Calculations on the (010) surface of PdNiGe2 in Pmn21 (11.2 Å film) with optB88-vdW (remark: doubtful: it includes the strain energy of another functional's geometry) yield a surface energy γ of 1.55 J/m².
With r²SCAN, we obtain for Ge1 O4 Tl4 in I4₁/a, no. 88 a volume of 23.1 Å^3/atom.
With DFT-LDA, we obtain for a (0 1 0)-oriented orthorhombic ZnSb surface (11.7 Å thick) a calculated VBM–CBM gap of 0.38 eV. Experiment gives bulk ZnSb (Pbca) a band gap of 0.56 eV (298 K, from conductivity slope or optical absorption edge, not stated which).
With r²SCAN, we obtain for As2 Cu1 Li1 in P2₁/c, no. 14 a net spin moment of 0.00 Bohr magnetons per atom.
Calculations on ThSiS in P4/nmm with r²SCAN yield a volume of 22.1 Å^3/atom.
With HSE, we obtain for Al1 B1 O4 Tl2 in R3, no. 146 a calculated smallest valence-to-conduction band separation at the same k-point of 4.11 eV, a density of 8.20 g/cm3 and a formation energy ΔEcp relative to the most competing phases of 152 meV atom⁻¹.
With r²SCAN, we obtain for La4Al5Si3H4 in Pmm2 a net spin moment of 0.00 Bohr magnetons per atom.
Calculations on Cl1 O1 Pt1 S2 Tm1 in P3̄m1, no. 164 with vdW-DF-cx yield a formation energy per atom of -1.86 eV atom⁻¹.
With scattering in proportion to the density of states in r2SCAN with spin-orbit coupling, we obtain for Cs1 I6 Nb1 in F4̄3m, no. 216 a S (undoped, T = 600 K, τ⁻¹ ∝ DOS) of 253 μV/K, a S (n-type, 10²¹ cm⁻³, 600 K, 1/τ ∝ DOS) of -97 μV/K and a Seebeck coefficient at 600 K and a hole concentration of 10²¹ cm⁻³ with a scattering rate proportional to the density of states of 72 μV/K.
Calculations on As1 Ga1 In2 Sb2 in I4̄m2, no. 119 with GGA-PBEsol yield a lowest zone-center optical phonon frequency (negative if imaginary) of 43.97 cm-1.
Calculations on Bi1 Cs1 Hf2 O6 in Pmc2₁, no. 26 (compare: mixture) with GGA-PBE yield an Eg (PBE) of 3.99 eV.
With GGA-PBE, we obtain for F6 Na2 Zr1 in P4₂/mnm, no. 136 a net spin moment of 0.00 Bohr magnetons per atom.